Calculations on Ga2SbP (P-4m2) with r²SCAN + spin-orbit coupling (remark: The undoped crystal's own electrons and holes change the coefficient by 10 μV/K or more up to 10¹⁸ per cm³ at 600 K and up to 10¹⁹ at 900 K, and the second set's often at heavier doping and lower temperature too. Those values, of which some even have their sign reversed, hang on the gap, and on giving electrons and holes the same relaxation time. r2SCAN usually makes a gap too narrow. HSE06 gives these bands a gap of 0.68 eV) yield a Seebeck coefficient α at room temperature without doping of -227 uV/K, a Seebeck coefficient α at 600 K without doping of -149 uV/K and a Seebeck coefficient α at 900 K without doping of -106 uV/K.
With HSE06+D3, we obtain for hexagonal CrH (P63/mmc) a formation energy per atom of 0.0 eV per atom. In the lab, it shows a formation enthalpy of -6 kJ/mol, or -0.031 eV/atom (298 to 423 K).
Calculations on orthorhombic In<sub>4</sub>IrRhY<sub>2</sub> (Amm2) with r²SCAN yield a distance between the nearest rhodium and indium atoms of 2.75 Å, a distance between the nearest iridium and indium atoms of 2.76 Å, a distance between the nearest yttrium and rhodium atoms of 2.90 Å and a distance between the nearest yttrium and iridium atoms of 2.96 Å.
With HSE06, we obtain for Rb2Pa2PuTe6 (C2/m) a calculated lowest direct bandgap of 0.39 eV.
Calculations on MgGaScSe2STe (P1) (on the lattice of MgGaAlSe2STe) with PBEsol (remark: doubtful) yield a m<sub>h</sub>* (harmonic average over directions) of 1.458 m_e.
Calculations on the (110) facet of orthorhombic InLa<sub>3</sub>Te<sub>6</sub> (Cmc2<sub>1</sub>) with r²SCAN yield a surface ionization potential (IP) of 4.8 eV.
With r²SCAN+rVV10 with HSE06 band edges, we obtain for carbon at the antimony position in monoclinic SnZnSbAs (Cc) (optimal growth conditions for forming the defect) a formation energy with the Fermi level at midgap of 2.61 eV.
With r²SCAN, we obtain for tetragonal VNi<sub>2</sub>AgS<sub>4</sub> (P-42m) an a-axis length of 5.336 Å and a unit cell dimension c of 5.810 Å.
With r²SCAN, we obtain for orthorhombic AuAgP<sub>4</sub> (Cmmm) a ρλ figure of merit along the worst transport axis of 33.4 ×10⁻¹⁶ Ω m².
With r²SCAN+DMFT at 600 K with no U on the anions, we obtain for monoclinic Ti<sub>4</sub>MgN<sub>5</sub> (C2/m) (double counting: following, bands: r2scan, kelvin: 600, wavelength: 633) a paramagnetic gap from the DMFT optics calculation of 0.0 eV, a reflectivity at 633 nm (DMFT) of 43 %, an absorption coefficient at a wavelength of 633 nm from dynamical mean-field theory of 31.9 per μm, an optical spectral weight ratio SW_DMFT/SW_band (0.5 eV cutoff) of 91 %, a DMFT-calculated solar-weighted absorptance of the optically smooth metal of 45 % and a T<sub>vis</sub> of a 10 nm film from DMFT of 74.2 %.
Calculations on NbFe4B2 (Cmmm) with r²SCAN yield a hyperbolic spectral bandwidth Δ(ħω) of 0.00 eV and an absorptive part ε<sub>2</sub> of the interband dielectric function averaged from 800 to 2500 nm of 52.
Calculations on tetragonal Ga<sub>2</sub>Ru (I4/mmm) with r²SCAN yield an isotropic shear modulus μ (Hill approximation) of 106.2 GPa, a Hill-averaged Young's modulus of 266.5 GPa, a c<sub>11</sub> of 273.4 GPa, a c<sub>12</sub> of 141.5 GPa, a c<sub>13</sub> of 122.4 GPa and a c<sub>33</sub> of 312.7 GPa.
With HSE06, we obtain for the (001) facet of orthorhombic lanthanum cuprate (La<sub>2</sub>CuO<sub>4</sub>) (Cmce) (terminated by half a layer of O over O, from the bulk band edges) a surface electron affinity (EA) of 2.3 eV.
Calculations on Mg on Sc's site next to Si on Sc's site in cubic Sc2O3 (Ia-3) with PBE0 yield an E<sub>b</sub> ((Mg<sub>Sc</sub>-Si<sub>Sc</sub>)<sup>•</sup> from Mg<sub>Sc</sub><sup>×</sup> + Si<sub>Sc</sub><sup>•</sup>, > 0 is attractive) of 0.62 eV, an E<sub>b</sub> ((Mg<sub>Sc</sub>-Si<sub>Sc</sub>)<sup>×</sup> from Mg<sub>Sc</sub>′ + Si<sub>Sc</sub><sup>•</sup>, > 0 is attractive) of 0.27 eV and an E<sub>b</sub> ((Mg<sub>Sc</sub>-Si<sub>Sc</sub>)′′ from Mg<sub>Sc</sub>′ + Si<sub>Sc</sub>′, > 0 is attractive) of -0.07 eV.
With r²SCAN, we obtain for trigonal LuCa<sub>2</sub>Se<sub>3</sub> (P-3m1) a visible transmittance T<sub>vis</sub> at a film thickness of 10 nm of 92 %, a hyperbolic spectral bandwidth Δ(ħω) of 0.43 eV and an absorptive part ε<sub>2</sub> of the interband dielectric function averaged from 800 to 2500 nm of 6.4.
Calculations on orthorhombic Sn<sub>3</sub>ZnV<sub>12</sub> (Pmmm) with r²SCAN yield a net magnetization of 0.0 μB per atom.
Calculations on monoclinic ZnCu<sub>2</sub>GeTeS<sub>3</sub> (Cm) with r²SCAN (remark: signs depend on the cell's orientation) yield a piezoelectric tensor component e<sub>31</sub> of -0.02 C/m2, a piezoelectric tensor component e<sub>32</sub> of 0.04 C/m2, a piezoelectric tensor component e<sub>33</sub> of 0.08 C/m2 and a piezoelectric tensor component e<sub>35</sub> of 0.01 C/m2.
Calculations on monoclinic C<sub>8</sub>H<sub>22</sub>N<sub>2</sub>O<sub>7</sub> (P2<sub>1</sub>) with r²SCAN+rVV10 yield a mean Bader basin volume V<sub>Bader</sub> of C of 7.0 Å^3, a mean Bader basin volume V<sub>Bader</sub> of H of 4.2 Å^3, a mean Bader basin volume V<sub>Bader</sub> of O of 18.0 Å^3 and a mean Bader basin volume V<sub>Bader</sub> of N of 12.3 Å^3.
Calculations on tetragonal Pd<sub>5</sub>FePt<sub>2</sub> (I4/mmm) with r²SCAN yield a mean atomic volume of 15 Å3/atom.
Calculations on rhombohedral Bi<sub>2</sub>SnAl<sub>8</sub>KSb<sub>7</sub> (R3m) with r²SCAN yield a mean atomic volume of 31 Å3/atom.
With PBE0, we obtain for α-selenium dioxide (-3.6% [100] uniaxial strain) a lowest photon energy hν with α ≥ 10 μm⁻¹ of 6.144 eV, an optical reflectivity at a wavelength of 589 nm of 10.48 %, a real part of the complex refractive index at 589 nm of 1.958, an extinction coefficient k at 589 nm of 0.000, a real part of the complex refractive index at 193 nm of 2.907 and an extinction coefficient k at 193 nm of 0.432. In the lab, unstrained SeO2 (P42/mbc) shows a refractive index of 1.76 (at 589 nm).
Calculations on monoclinic Ti<sub>2</sub>CdSe<sub>4</sub> (C2/m) with PBEsol+DMFT at 600 K with a fixed double counting, paramagnetic yield an E<sub>g</sub> (DMFT, paramagnetic) of 0.0 eV, a mass enhancement m*/m from DFT+DMFT of 1.60, an electronic specific heat coefficient γ per formula unit from dynamical mean-field theory of 31.2 mJ/(mol K²), a maximum root-mean-square z component of the instantaneous local moment in DMFT of 1.59 μ_B and a maximum persistent local moment μ<sub>loc</sub> (one Cartesian component, paramagnetic DMFT) of 0.52 μ_B.
Calculations on Co4AgNi (P-6m2) with LDA yield a calculated bandgap energy of 0.0 eV.
With rVV10, we obtain for a nanosheet of SnPbSe<sub>2</sub> (parallel-stacked bilayer, Pb on top of Sn) a D(E) averaged from about 0.2 eV below to about 0.2 eV above E<sub>F</sub> of 0.362 states/eV per atom and a bilayer binding energy of 0.660 J/m2.